At the PBEsol level, Ga4AlN5 (I-4) shows an orientationally averaged refractive index in the long-wavelength limit of 2.373 and a birefringence n∥ − n⊥ relative to the optic axis of 0.000.